Crystal; Symmetry; Theory; Total spin moment [μB per formula unit]
CuTaO3; R-3; r2SCAN+U; 0.00
CoTe2O5; Pnma; r2SCAN+U; 0.00
Cd4ZnTe5; R3m; r2SCAN+rVV10; 0.00
MgNiBi2; Cmcm; r2SCAN; 0.00
Fe4Co3; R-3m; r2SCAN; 16.76
Pu3F8; Pm-3m; r2SCAN; 16.00
Zr5Pt3C; P6_3/mcm; r2SCAN; 0.00
Na3Ni7Al6O24; Amm2; HSE06; 3.00